DFT results

When Y2Mn3Fe (space group R-3m, #166) (wavelength: 633, thickness: 10) is calculated with r2SCAN, the least plasma energy over polarisations is 1.56 eV, the ratio of the second-greatest to the greatest of the three principal plasma energies is 0.97, the reflectance at 633 nm is 53 %, the plasmonic quality −ε1/ε2 at 633 nm is 0.09, the lightness L* is 77 and the redness a* is 1. We ran r2SCAN on ScCoBC (space group P4/nmm) and found that its mean interband ε2 from 800 to 2500 nm is 30. We ran r2SCAN+rVV10 with HSE06 band edges on Ti on Nb's site in KCu2NbSe4 (space group Ama2) (in the growth that favours it most) and found that its formation energy with Fermi level at valence band top (charge 0) is 0.81 eV and its formation energy with Fermi level at valence band top (charge -1) is 0.97 eV. We ran r2SCAN on BaCa2In6O12 (space group P-6) (remark: signs depend on the cell's orientation) and found that its piezoelectric strain coefficient (d11) is -0.4 pC/N and its piezoelectric strain coefficient (d22) is 2.0 pC/N. We ran r2SCAN on Ca2Ni4Ga3Sn (space group P-4m2, #115) and found that its absorption of a small sphere in water (400 to 700 nm) is 26 μm²/μm³ and its absorption of a small sphere in water (700 to 1350 nm) is 4.9 μm²/μm³. When C9H5N (space group P-1, #2) (1.5 GPa) is calculated with r2SCAN+D3(BJ) (remark: without LO-TO splitting), the highest zone-center phonon is 3226 cm⁻¹. We ran r2SCAN with HSE06 band edges on a calcium vacancy in Ca3SbBO3 (space group P63/mmc, #194) (Wyckoff position 4f (1/3, 2/3, 0.61)) (remark: further charges may be stable) and found that its zero phonon line (electron capture at charge -1) is 1.77 eV, its relaxation energy (electron capture at charge -1) is 0.51 eV, its mean phonon energy (electron capture at charge -1) is 52 meV, its lower bound on the Huang Rhys factor (electron capture at charge -1) is 9.8, its classical barrier to nonradiative capture (electron capture at charge -1) is 0.79 eV and its emission peak if radiative (electron capture at charge -1) is 1.27 eV. When Sr2HgSbP (space group Cmc21, #36) is calculated with r2SCAN+rVV10, the calculated least direct gap is 0.22 eV and the calculated band gap with spin-orbit coupling is 0.21 eV. We ran vdW-DF-cx on Na7Co2O6 (space group C2/c) (remark: in its own antiferromagnetic order) and found that its magnetic moment is 0.0 μB per atom. When LaNiPdAl (space group P-3m1, #164) is calculated with r2SCAN, the field gradient Vzz (La) is -9.12 ×10²¹ V/m², the field gradient's asymmetry (La) is 0.00, the quadrupole coupling size (La) is 45.4 MHz, the highest NQR line (La) is 9.74 MHz, the field gradient Vzz (Ni) is 6.91 ×10²¹ V/m² and the field gradient's asymmetry (Ni) is 0.00. When BaZn2 (space group Imma) is calculated with PBEsol, the bulk modulus is 34 GPa. We ran SCAN+rVV10 on double perovskite Ba2ScNbO6 and found that its volume is 14 Å³ per atom.